{"compound": "Sc8C3OSe3", "space_group": "R-3m", "method": "DFT-r2SCAN", "V_zz(Se) [×10²¹ V/m²]": -6.48, "η_Q(Se)": 0.56}
{"compound": "Cs3Pb2F7 (cesium lead fluoride)", "space_group": "I4/mmm", "method": "DFT-r2SCAN", "V_zz(Pb) [×10²¹ V/m²]": -3.91, "η_Q(Pb)": 0.00}
{"compound": "Mg2Ni3As (magnesium nickel arsenide)", "space_group": "P63/mmc", "method": "DFT-r2SCAN", "V_zz(Mg) [×10²¹ V/m²]": -1.39, "η_Q(Mg)": 0.00, "magnitude of e²qQ/h at the Mg site [MHz]": 6.67, "highest-frequency Mg NQR line [MHz]": 2.00, "V_zz(Ni) [×10²¹ V/m²]": 2.98, "η_Q(Ni)": 0.77}
{"compound": "CsNa2CuCl4 (cesium sodium copper chloride)", "space_group": "Cmcm", "method": "r²SCAN+rVV10", "V_zz(Cs) [×10²¹ V/m²]": 5.84, "η_Q(Cs)": 0.53, "magnitude of e²qQ/h at the Cs site [MHz]": 0.484, "highest-frequency Cs NQR line [MHz]": 0.101, "V_zz(Na) [×10²¹ V/m²]": 0.32, "η_Q(Na)": 0.16}
{"compound": "Sr-Ca-Pd compound Sr2CaPd2", "space_group": "Immm", "method": "DFT-r2SCAN", "V_zz(Sr) [×10²¹ V/m²]": 1.70, "η_Q(Sr)": 0.49, "magnitude of e²qQ/h at the Sr site [MHz]": 12.5, "highest-frequency Sr NQR line [MHz]": 2.05, "V_zz(Ca) [×10²¹ V/m²]": 4.86, "η_Q(Ca)": 0.42}
{"compound": "TiPN3", "space_group": "P-1", "method": "DFT-r2SCAN", "V_zz(Ti) [×10²¹ V/m²]": 4.86, "η_Q(Ti)": 0.77, "magnitude of e²qQ/h at the Ti site [MHz]": 29.0, "highest-frequency Ti NQR line [MHz]": 5.82, "V_zz(P) [×10²¹ V/m²]": -2.99, "η_Q(P)": 0.82}
{"compound": "Li-Ca-Al compound Li2Ca3Al", "space_group": "P-3m1", "method": "DFT-r2SCAN", "V_zz(Al) [×10²¹ V/m²]": 0.32, "η_Q(Al)": 0.00, "magnitude of e²qQ/h at the Al site [MHz]": 1.14, "highest-frequency Al NQR line [MHz]": 0.341}
{"compound": "FeSi-type rhenium monosilicide", "method": "DFT-r2SCAN", "V_zz(Re) [×10²¹ V/m²]": -4.71, "η_Q(Re)": 0.00, "magnitude of e²qQ/h at the Re site [MHz]": 221, "highest-frequency Re NQR line [MHz]": 66.3, "V_zz(Si) [×10²¹ V/m²]": -3.43, "η_Q(Si)": 0.00}
{"compound": "IrGe2 (iridium germanide)", "space_group": "Pnnm", "method": "DFT-r2SCAN", "V_zz(Ge) [×10²¹ V/m²]": -13.5, "η_Q(Ge)": 0.04, "magnitude of e²qQ/h at the Ge site [MHz]": 63.8, "highest-frequency Ge NQR line [MHz]": 10.6}
{"compound": "Cs3CePa3Se8 (cesium cerium protactinium selenide)", "space_group": "R-3m", "method": "r²SCAN+rVV10", "V_zz(Cs) [×10²¹ V/m²]": -11.4, "η_Q(Cs)": 0.57, "magnitude of e²qQ/h at the Cs site [MHz]": 0.945, "highest-frequency Cs NQR line [MHz]": 0.196}
{"compound": "K2Fe(TeO4)2·2H2O", "space_group": "P-1", "method": "r²SCAN+U", "V_zz(K) [×10²¹ V/m²]": 1.43, "η_Q(K)": 0.21, "magnitude of e²qQ/h at the K site [MHz]": 2.09, "highest-frequency K NQR line [MHz]": 1.05, "V_zz(Fe) [×10²¹ V/m²]": 17.9, "η_Q(Fe)": 0.11}
{"compound": "C14H15NO6", "space_group": "P-1", "method": "r²SCAN+rVV10", "V_zz(N) [×10²¹ V/m²]": -2.55, "η_Q(N)": 0.09, "magnitude of e²qQ/h at the N site [MHz]": 1.26, "highest-frequency N NQR line [MHz]": 0.972}
{"compound": "K2Co(C2O4)2·6H2O", "space_group": "P21/c", "method": "r²SCAN+U+rVV10", "V_zz(K) [×10²¹ V/m²]": 1.98, "η_Q(K)": 0.39, "magnitude of e²qQ/h at the K site [MHz]": 2.88, "highest-frequency K NQR line [MHz]": 1.48, "V_zz(Co) [×10²¹ V/m²]": -11.1, "η_Q(Co)": 0.62}
{"compound": "NaPmCr2O8 (sodium promethium chromium oxide)", "space_group": "I-4m2", "method": "DFT-r2SCAN", "V_zz(Na) [×10²¹ V/m²]": 0.45, "η_Q(Na)": 0.00, "magnitude of e²qQ/h at the Na site [MHz]": 1.14, "highest-frequency Na NQR line [MHz]": 0.569}
{"compound": "Sr-Rh-Al compound Sr2Rh2Al", "space_group": "C2/c", "method": "DFT-r2SCAN", "V_zz(Al) [×10²¹ V/m²]": -2.65, "η_Q(Al)": 0.76, "magnitude of e²qQ/h at the Al site [MHz]": 9.41, "highest-frequency Al NQR line [MHz]": 2.59}
{"compound": "V2RuRh3", "space_group": "P2/m", "method": "DFT-r2SCAN", "V_zz(V) [×10²¹ V/m²]": 1.36, "η_Q(V)": 0.38, "magnitude of e²qQ/h at the V site [MHz]": 1.71, "highest-frequency V NQR line [MHz]": 0.361, "V_zz(Ru) [×10²¹ V/m²]": -3.16, "η_Q(Ru)": 0.54}
{"compound": "Sc2NiSe (scandium nickel selenide)", "space_group": "Cmcm", "method": "DFT-r2SCAN", "V_zz(Ni) [×10²¹ V/m²]": -4.15, "η_Q(Ni)": 0.53, "magnitude of e²qQ/h at the Ni site [MHz]": 16.3, "highest-frequency Ni NQR line [MHz]": 8.50, "V_zz(Se) [×10²¹ V/m²]": 2.92, "η_Q(Se)": 0.14}
{"compound": "MgIn(BO3)2", "space_group": "R-3", "method": "DFT-r2SCAN", "V_zz(Mg) [×10²¹ V/m²]": -0.59, "η_Q(Mg)": 0.00, "magnitude of e²qQ/h at the Mg site [MHz]": 2.81, "highest-frequency Mg NQR line [MHz]": 0.844, "V_zz(In) [×10²¹ V/m²]": -2.95, "η_Q(In)": 0.00}
{"compound": "MoCrNiRh", "space_group": "Pmmm", "method": "DFT-r2SCAN", "V_zz(Mo) [×10²¹ V/m²]": -1.23, "η_Q(Mo)": 0.31, "magnitude of e²qQ/h at the Mo site [MHz]": 0.653, "highest-frequency Mo NQR line [MHz]": 0.192, "V_zz(Cr) [×10²¹ V/m²]": -1.35, "η_Q(Cr)": 0.57}
{"compound": "Ra2AuInO4 (radium gold indium oxide)", "space_group": "P4/mmm", "method": "DFT-r2SCAN", "V_zz(Ra) [×10²¹ V/m²]": 27.7, "η_Q(Ra)": 0.00, "V_zz(In) [×10²¹ V/m²]": 17.6, "η_Q(In)": 0.00, "magnitude of e²qQ/h at the In site [MHz]": 329, "highest-frequency In NQR line [MHz]": 54.8}
{"compound": "Sr4SbAsBr2", "space_group": "P2/m", "method": "r²SCAN+rVV10", "V_zz(Sb) [×10²¹ V/m²]": 6.45, "η_Q(Sb)": 0.45, "magnitude of e²qQ/h at the Sb site [MHz]": 84.7, "highest-frequency Sb NQR line [MHz]": 24.5, "V_zz(As) [×10²¹ V/m²]": 4.69, "η_Q(As)": 0.40}
{"compound": "InMoO4 (indium molybdenum oxide)", "space_group": "P21/c", "method": "r²SCAN+U", "V_zz(In) [×10²¹ V/m²]": 6.62, "η_Q(In)": 0.72, "magnitude of e²qQ/h at the In site [MHz]": 124, "highest-frequency In NQR line [MHz]": 19.7, "V_zz(Mo) [×10²¹ V/m²]": 3.80, "η_Q(Mo)": 0.22}
{"compound": "Sc3Ir7B2 (scandium iridium boride)", "space_group": "Cmmm", "method": "DFT-r2SCAN", "V_zz(B) [×10²¹ V/m²]": 0.12, "magnitude of e²qQ/h at the B site [MHz]": 0.123, "highest-frequency B NQR line [MHz]": 0.062}
{"compound": "Ba-Pt-In-Bi compound Ba2Pt4In3Bi", "space_group": "P-4m2", "method": "DFT-r2SCAN", "V_zz(Ba) [×10²¹ V/m²]": -1.11, "η_Q(Ba)": 0.44, "magnitude of e²qQ/h at the Ba site [MHz]": 6.32, "highest-frequency Ba NQR line [MHz]": 3.26, "V_zz(Bi) [×10²¹ V/m²]": -22.3, "η_Q(Bi)": 0.00}